Calculated properties

When beta-MoSi2 (P6222) (at 300 K) is calculated with r2SCAN meta-GGA, the third-order force as a percentage of the second-order force for classical thermal displacements is 11, the Γ_4ph as a percentage of Γ_total for heat-carrying phonons is 3 and the tunnelling contribution as a percentage of thermal conductivity is 1.

We ran r2SCAN meta-GGA on AlCuNi2 (P4/mmm) and found that its absorptive part of the interband relative permittivity at 0.5 eV is 36, its absorptive part of the interband relative permittivity at 0.75 eV is 64, its absorptive part of the interband relative permittivity at 1 eV is 66, its absorptive part of the interband relative permittivity at 1.25 eV is 44, its absorptive part of the interband relative permittivity at 1.5 eV is 32 and its absorptive part of the interband relative permittivity at 2 eV is 17.

We ran r2SCAN meta-GGA on WFe2Si (P4/mmm) and found that its Fe-site μ_spin magnitude (incl. SOC) is 2.06 μ_B.

When the 119Sn Mössbauer spectrum of Sn3Au8Sr2Ba (C2/m) is calculated with r2SCAN meta-GGA, the ⟨δ⟩ relative to CaSnO3 or SnO2 is 1.98 mm/s.

We ran r2SCAN meta-GGA on Nb5O12F (Pmma) and found that its m*_DOS (electrons) is 1.5 m0, its effective conduction band density of states (300 K) is 4.6e+19 cm⁻³, its energy separation between the two lowest conduction bands is 0.00 eV, its hole mass is 2.8 m0, its m*_DOS,h is 3.8 m0 and its valence-band effective DOS at room temperature is 1.9e+20 cm⁻³.

We ran r²SCAN+U shifted to the HSE06 gap on MnCoNiLi3O6 (C2) and found that its static index of refraction (electronic only) is 2.21, its high-frequency relative permittivity is 4.91, its real part of the complex refractive index at 589 nm is 2.32, its static electronic birefringence is 0.187, its refractive-index anisotropy at 589 nm is 0.222 and its constringence is 15.

We ran r2SCAN meta-GGA on Y5ZnSb4 (I4/m) and found that its theoretical bandgap is 0.00 eV.

We ran DFT-LDA on AuBaSi3 (I4mm) and found that its mean atomic volume is 19.7 Å3/atom.

When K2SrCeF8 (I-4m2) is calculated with r2SCAN meta-GGA, the formation energy per atom is -3.79 eV per atom.

We ran r2SCAN meta-GGA on β-TiAl2O5 (Cmcm) and found that its isotropic average of the static dielectric tensor is 13.8, its average polar phonon energy is 94 meV and its mean phonon energy is 57 meV.

Measurements on Li2CN2 (I4/mmm) find a density of 1.51 g/cm³ (tetragonal). We ran r2SCAN meta-GGA on Li2CN2 (I4/mmm) and found that its ρ is 1.54 g/cm³, its ΔE vs. competing phases is -366 meV atom⁻¹ and its cohesive energy per atom is 4.83 eV per atom.

When AlInSi2O7 (C2) is calculated with r2SCAN meta-GGA (remark: doubtful), the m_h* (harmonic average over directions) is 2.297 m0.

We ran r2SCAN meta-GGA on CaPd7Bi2 (I4/mmm) and found that its bare conduction-electron plasma energy E_p is 4.02 eV, its lowest unscreened intraband plasma energy over electric-field directions is 3.85 eV, its lowest plasmon energy is 9.11 eV, its −ε_1/ε_2 at 633 nm is 0.09, its solar energy absorption of an opaque layer is 40 % and its VLT (10 nm film) is 23 %.

When a carbon atom occupying a nitrogen lattice site in Zr3O3N2 (Cmcm) is calculated with r²SCAN with HSE06 band edges (remark: further charges may be stable), the ε(3+/1−) − E_v is 1.60 eV and the E_c − ε(3+/1−) is 2.48 eV.

We ran r2SCAN meta-GGA on Zn12Pd5Ca2 (R-3m) and found that its formation energy per atom is -0.41 eV per atom.

We ran r2SCAN meta-GGA on W14TaHf (Cmmm) and found that its N(E_F) with SOC is 0.35 per eV per atom and its spin-orbit-corrected cohesive energy E_coh is 7.51 eV per atom.

We ran r²SCAN+rVV10 on YbNaCl4 (P2/c) and found that its spacing between the uppermost valence band and the next one of like spin is 0.00 eV.

We ran r²SCAN + spin-orbit coupling on holes in In5S5Br (Pmn21) and found that its thermoelectric power at 900 K and a carrier density of 1e+18 cm⁻³ is 628 uV/K, its thermoelectric power at 900 K and a carrier density of 1e+19 cm⁻³ is 432 uV/K, its thermoelectric power at 900 K and a carrier density of 1e+20 cm⁻³ is 235 uV/K and its thermoelectric power at 900 K and a carrier density of 1e+21 cm⁻³ is 62 uV/K.

When CrTiSi4C6 (Pmm2) is calculated with MACE-MPA-0 (machine-learned potential), the formation energy per atom is -0.10 eV per atom.

When Ir4Ti3Mg (R-3m) is calculated with r2SCAN meta-GGA, the ρλ product along the least favorable axis is 15.0 ×10⁻¹⁶ Ω m² and the spin polarisation of the current is 69 %.

When SrGaAlTe4 (P4/nbm) is calculated with r²SCAN + spin-orbit coupling (remark: The undoped crystal's own electrons and holes change the coefficient by 10 μV/K or more up to 10¹⁸ per cm³ at 900 K, and the second set's often at heavier doping and lower temperature too. Those values hang on the gap, and on giving electrons and holes the same relaxation time. r2SCAN usually makes a gap too narrow. HSE06 gives these bands a gap of 1.33 eV), the intrinsic Seebeck coefficient at 600 K with DOS scattering is -854 uV/K and the intrinsic Seebeck coefficient at 900 K with DOS scattering is -585 uV/K.

We ran r2SCAN meta-GGA on Nb3MoRu2 (Cmmm) and found that its Re ε_r at 633 nm wavelength is 9.9 and its imaginary part of the dielectric function at 633 nm is 42.

We ran r2SCAN meta-GGA on BaB2S3O13 (Pnma) (absolute temperature 300 K) and found that its v_median of heat-carrying phonons is 2.0 km s⁻¹.

We ran r²SCAN+rVV10 on C13H9ClF5N (Pc) and found that its hull distance is 315 meV atom⁻¹, its cohesive energy per atom is 4.95 eV per atom and its ρ is 1.62 g/cm³.

We ran r²SCAN + spin-orbit coupling on electrons in CoAs2 (Pnnm) (remark: The undoped crystal's own electrons and holes change the coefficient by 10 μV/K or more up to 10²¹ per cm³ at 300 K, up to 10²¹ at 600 K and up to 10²¹ at 900 K, and the second set's often at heavier doping and lower temperature too. Those values hang on the overlap, and on giving electrons and holes the same relaxation time. r2SCAN can close a real gap. HSE06 gives these bands no gap) and found that its peak τ-scaled power factor σS²/τ at room temperature is 1.2 ×10¹⁰ W/(m K² s), its peak τ-scaled power factor σS²/τ at 600 K is 4.6 ×10¹⁰ W/(m K² s) and its peak τ-scaled power factor σS²/τ at 900 K is 10 ×10¹⁰ W/(m K² s).

When VSnSrF6 (P-31c) is calculated with r²SCAN+U, the hull distance is 162 meV atom⁻¹, the ρ is 4.29 g/cm³ and the formation energy with SOC is -3.093 eV per atom.

We ran r2SCAN meta-GGA on Na4Cr3NpS8 (R-3m) and found that its hull distance is 55 meV atom⁻¹, its cohesive energy per atom is 4.05 eV per atom, its ρ is 3.97 g/cm³ and its formation energy with SOC is -1.364 eV per atom.

We ran r²SCAN+U on harmunite (Fe2CaO4) and found that its area-weighted mean surface energy from the Wulff construction is 1.28 J/m^2, its Wulff area ratio A_{hkl}/A_total for the dominant form is 35 %, its Wulff shape flatness is 1.17, its Wulff shape elongation is 1.02, its equilibrium crystal shape (ECS) sphericity Ψ is 0.94 and its formation energy of a 5 nm nanoparticle is -2.083 eV per atom.

When the neutral nitrogen vacancy in Ni2SrSi2N (I4/mmm) (30-atom host supercell) is calculated with PBEsol+DMFT, the largest local d moment surviving at long times in the paramagnet is 0.052 μ_B and the maximum short-time (τ = 0) d-shell moment is 0.974 μ_B.

We ran HSE06 hybrid DFT on LiNaK2S2 (Ibam) and found that its theoretical minimum direct band gap is 3.84 eV and its theoretical energy gap including spin-orbit interaction is 3.79 eV.

We ran r2SCAN meta-GGA on Ba2Ti3Sb4 (Ibam) and found that its bulk elastic modulus is 40 GPa.

We ran HSE06 hybrid DFT on a titanium atom occupying a niobium lattice site in NbAlBa2O6 (Fm-3m) and found that its ε(1+/1−) − E_v is 0.66 eV and its E_c − ε(1+/1−) is 3.83 eV.